Calculated properties

Crystal; Symmetry; System; Theory; Remark; Result; observed
In₄(P₂S₆)₃; P2₁/c; -; r2SCAN+rVV10; -; "shear elastic modulus 17.4 GPa; E-modulus 43.3 GPa; ν 0.24; mass density 3.23 g/cc; bulk modulus 23.8 GPa; universal anisotropy index (5G_V/GR + KV/KR − 6) 3.7"; density 3.24 g/cm³ (low-temperature monoclinic, single crystal)
ordered PbZr₀.₂Ti₀.₈O₃; Cmm2; substitutional Eu on the Pb site (EuPb), 4e site at (0, 0.2, -0.01), most favorable growth conditions for the defect; r2SCAN with HSE06 band edges; -; formation energy (EF = Eg/2) 0.14 eV; -
SrNiCu; P-6m2; -; r2SCAN; -; formation energy 0.05 eV atom⁻¹; -
scandium iodate (Sc(IO₃)₃); R-3; -; r2SCAN+rVV10 shifted to the HSE06 gap; -; "RI at 589 nm (polarization ⊥ c) 2.11; c-axis refractive index at 589 nm 2.02"; -
BaGaNpO₆; P312; -; r2SCAN with spin–orbit coupling; -; "spin-orbit-induced spin splitting in the valence band 230 meV; spin splitting of the conduction band 38 meV; conduction band spin splitting parameter αc 0.12 eV Å"; -
Ge₃Te₂Se; P-3m1; -; r2SCAN+rVV10; -; "density of states effective mass for electrons 0.62 m₀; effective density of states for electrons at room temperature 1.2e+19 cm⁻³; energy separation to the next conduction band 0.00 eV; hole effective mass 0.025 m₀; hole density-of-states effective mass 0.088 m₀; Nv at room temperature 6.5e+17 cm⁻³"; -
KMnNpCl₆; P-31c; -; r2SCAN+U; -; "energy above the convex hull 44 meV atom⁻¹; mass density 3.24 g/cc"; -
Sb₂AsS₂; C2/m; 2D form, 3 ML; r2SCAN+D3(BJ); -; cleaving energy 0.56 J/m2; -
SrCaGa2Si2; P63/mmc; -; r2SCAN; -; "real part of the dielectric constant at a wavelength of 633 nm 12; imaginary part of the relative permittivity at 633 nm 5.4"; -
Sr(VO)₂(PO₄)₂·4H₂O; Cc; -; r2SCAN+U; -; "m*h,b 3.3 m₀; hole effective mass along the a axis 3.4 m₀"; -
ScZr₂Mn₉; C2; -; r2SCAN; -; "shear elastic modulus 62.2 GPa; E-modulus 144 GPa; ν 0.16; mass density 6.06 g/cc; bulk modulus 69.5 GPa; universal anisotropy index (5G_V/GR + KV/KR − 6) 0.07"; -
Cu₂CdGeSe₂S₂; Fmm2; vacancy on the Ge sublattice (VGe), at the defect's most favorable μ limit; r2SCAN with HSE06 band edges; -; "formation energy at the VBM for charge state +2 2.68 eV; formation energy at the VBM for charge state +1 3.12 eV; formation energy at the VBM for charge state -2 5.21 eV; formation energy at the VBM for charge state -3 6.06 eV; formation energy at the VBM for charge state -4 7.97 eV"; -
La₂Au₁₅Sn₂; R-3m; -; r2SCAN; -; Fermi-level DOS including spin-orbit effects 0.44 per eV per atom; -
PtSiS; Pca2₁; -; r2SCAN; -; "elastic tensor component C11 325 GPa; elastic tensor component C12 75.9 GPa; elastic tensor component C13 74.8 GPa; elastic tensor component C22 304 GPa; elastic tensor component C23 68.6 GPa; elastic tensor component C33 336 GPa"; -
Ag2ZnIn2S5; Cm; S vacancy, site 2a at 0.71 0 0.47, in the growth that favours it most; r2SCAN with HSE06 band edges; -; "formation energy at the VBM for charge state +2 0.98 eV; formation energy at the VBM for charge state 0 1.10 eV; formation energy at the VBM for charge state -1 2.24 eV; formation energy at the VBM for charge state -2 3.82 eV"; -
InAlSe3; Cmc21; -; HSE06; -; "high-frequency dielectric constant 6.54; refractive index n 2.56; linear birefringence 0.282; reflectance R (hν < Eg) 0.192; electronic dipole polarizability 19.9 Å³ per formula unit"; -
KSbSe₂; P-1; -; MS2; it relaxed far from the starting structure; formation energy -0.74 eV atom⁻¹; -
calcium indate (CaIn₂O₄); Fd-3m; -; r2SCAN; -; "BTE-calculated LTC along the a axis at room temperature using r2SCAN 14.71 W/(m·K); phonon thermal conductivity along b at room temperature from r²SCAN Boltzmann transport calculations 14.71 W/(m·K); phonon thermal conductivity along the c axis at room temperature from r2SCAN Boltzmann transport calculations 14.71 W/(m·K); MFP below which phonons contribute 50% of κ_lat at room temperature (r²SCAN, BTE) 145.3 nm; isotopically pure average lattice thermal conductivity at room temperature (r2SCAN, BTE) 14.77 W/(m·K); relative weight of four-phonon processes in the scattering of heat-conducting phonons at room temperature (r2SCAN Boltzmann transport) 3.3 %"; -
Ca2AuP2; C2/m; -; r2SCAN; -; "elastic tensor component C11 103 GPa; elastic tensor component C12 30.5 GPa; elastic tensor component C13 55.7 GPa; elastic tensor component C22 159 GPa; elastic tensor component C23 45.9 GPa; elastic tensor component C33 104 GPa"; -
Ba2Pd4Zn3Ga; P-4m2; -; LDA; -; theoretical bandgap 0.00 eV; -
HgMnF4; I41md; -; HSE06; -; average altermagnetic splitting ⟨ΔE⟩ from HSE06 0.053 eV; -
YbMn₂Sb₂; P-3m1; -; r2SCAN+rVV10; -; "Mn–Sb nearest-neighbor distance 2.71 Å; Yb–Sb nearest-neighbor distance 3.14 Å"; -
VHTeSe; R3m; -; r2SCAN+rVV10 shifted to the HSE06 gap; -; "static index of refraction (electronic only) 3.87; high-frequency dielectric constant 15.0; refractive index at a wavelength of 589 nm 5.18; birefringence Δn at long wavelengths 0.701; optical birefringence at 589 nm 1.806; lowest photon energy with direct absorption coefficient α_dir ≥ 1 μm⁻¹ 1.79 eV"; -
Ir₃Ga₃Ge₄; Im-3m; -; r2SCAN, for the best-conducting or the mean polarisation; above a zero of ε1 at 1.37 eV that is too damped to count; lowest plasmon energy (best-conducting or mean polarization) 19.79 eV; -
HgZn4SeTe4; R3m; -; r2SCAN; -; "a 4.321 Å; lattice parameter c 53.17 Å; mass density 6.091 g/cc; average distance from each atom to its closest neighbor 2.612 Å"; -
CaMnO₃(100) on a CaPtO₃(110) substrate; -; -; r2SCAN+rVV10; -; "work of interfacial separation 3.50 J/m2; minimum interfacial distance 1.92 Å; interface dipole Δ 0.305 eV"; -
Ba3Au4Sb4; C2/m; -; r2SCAN+rVV10; -; "lightness (L*) 74; a* 1; b* 3; chroma (C*ab) 3"; -
ordered Sn₀.₅Ge₈.₅As; R3m; -; r2SCAN+rVV10; -; "mass density 5.38 g/cc; E_hull (compound itself excluded from the hull) 13 meV atom⁻¹; cohesive energy of the solid 3.93 eV atom⁻¹"; -
TiTaGe₂Sb₂; P4mm; (101) surface plane, terminated by half a layer of Sb over Ge and, on the other side, terminated by half a layer of Sb over Sb; r2SCAN; -; "mean E_surf 1.39 J/m2; mean surface stress (fxx + fyy)/2 (tension positive) 1.5 N/m"; -
In0.1875Al0.3125Ga0.5As/In0.0625Al0.9375As0.5625P0.4375 on GaAs(001); -; -; HSE06 with spin–orbit coupling; -; "conduction-band edge of In₀.₀₆₂₅Al₀.₉₃₇₅As₀.₅₆₂₅P₀.₄₃₇₅ above that of In₀.₁₈₇₅Al₀.₃₁₂₅Ga₀.₅As -0.183 eV; valence-band edge of In₀.₁₈₇₅Al₀.₃₁₂₅Ga₀.₅As above that of In₀.₀₆₂₅Al₀.₉₃₇₅As₀.₅₆₂₅P₀.₄₃₇₅ 0.583 eV; theoretical band gap Eg of In₀.₁₈₇₅Al₀.₃₁₂₅Ga₀.₅As 1.550 eV; theoretical band gap Eg of In₀.₀₆₂₅Al₀.₉₃₇₅As₀.₅₆₂₅P₀.₄₃₇₅ 1.950 eV"; -
CuHPO3·2H2O; P21/c; -; r2SCAN+rVV10 shifted to the HSE06 gap; -; "lowest photon energy with direct absorption coefficient α_dir ≥ 1 μm⁻¹ 4.41 eV; theoretical absorption threshold measured from the band-gap energy 0.01 eV; lowest photon energy with direct absorption coefficient α_dir ≥ 10 μm⁻¹ 4.94 eV; absorption coefficient at 589 nm from direct transitions 0.00 per μm; maximum theoretical PV efficiency for a 0.5-micrometer-thick absorber (direct absorption only) 0.0 %"; -
DyCr2Ge2; I4/mmm; -; r2SCAN; -; "elastic tensor component C11 146 GPa; elastic tensor component C12 68.4 GPa; elastic tensor component C13 58.8 GPa; elastic tensor component C33 198 GPa; elastic tensor component C44 68.7 GPa; elastic tensor component C66 60.9 GPa"; -